First-principles data

Sr2ZnGeN (#11); GGA-PBEsol; cell volume V 226.1 Å³; number of atoms in the cell 10; volume per atom 22.61 Å³
B2 ScPt (Pm-3m); PET-OMAD-S (machine-learned potential); conventional cell volume 34.60 Å³; number of atoms in the cell 2
ScCo2In (#65); HSE06 hybrid DFT; unit cell volume (8 atoms) 116.3 Å³
La10Sn4O3 (#139); GGA-PBEsol; unit cell volume (Z = 2) 895.2 Å³
TlInS2-III (P63/mmc); DFT-LDA; unit cell volume 182.2 Å³; number of atoms in the cell 8
ZnNi2AuN (P4/mmm); PET-OMat-S (machine-learned potential); unit-cell volume (Z = 1) 59.97 Å³
Yb3TlH (#221); r2SCAN meta-GGA; conventional cell volume (5 atoms) 113.6 Å³; volume per atom 22.72 Å³
t-Te; PBE+D3; cell volume V (3 atoms) 99.44 Å³
GaB2N2Sb (#156); rVV10; unit cell volume 158.9 Å³; number of atoms in the cell 12
Ga3AlN3Sb (#38); r2SCAN meta-GGA; volume of the conventional unit cell 233.9 Å³; number of atoms in the cell 16; volume per atom 14.62 Å³
Ti2CSi (#26); r2SCAN meta-GGA; cell volume V 94.52 Å³; number of atoms in the cell 8
Ag2Ge2RuS5 (#14); r2SCAN+rVV10; volume of the conventional unit cell (40 atoms) 790.8 Å³; volume per atom 19.77 Å³